Simulation summary

## MgInGaS4 (I-4)
HSE06 results
computed VBM–CBM gap: 3.3 eV

## U$_{2}$ThRb$_{3}$O$_{9}$ (P3m1, #156)
r2SCAN+U results
E above hull: 48 meV atom⁻¹
D$_{calc}$: 7.25 g cm⁻³

## InZn$_{2}$LaMg (F222, #22)
rMS-RPBEl results
mean atomic volume: 23 Å^3/atom

## TlCs$_{2}$Sb (100) surface (Imm2, #44), film thickness 11.5 Å
r2SCAN+D3(BJ)-ATM+SOC results
computed minimum direct band gap: 0.349 eV

## Pt$_{2}$RhW (Pmmn, #59)
r2SCAN results
B$_{0}$: 307 GPa

## MoWSi$_{2}$ (Imm2, #44)
r2SCAN+D3(BJ)-ATM+SOC results
E$_{f}$: -0.2 eV/atom

## GaIn$_{7}$P$_{8}$ (F-43m, #216), In vacancy, under growth conditions most conducive to the defect, on the 4a site at (0, 0, 0)
r2SCAN+rVV10 with HSE06 band edges results
remark: further charges may be stable
defect formation enthalpy with the Fermi energy at midgap: 2.08 eV

## BaSb$_{2}$S$_{4}$ (P2$_{1}$/c, #14)
r2SCAN and r2SCAN+rVV10 results
electronic part of the relative permittivity (ε$_{el}$): 7.69
vibrational part of the static dielectric constant: 22.0
optical refractive index: 2.77
double refraction: 0.405
reflectance in the transparent region below the gap: 0.221
electronic polarizability: 30.6 Å³ per formula unit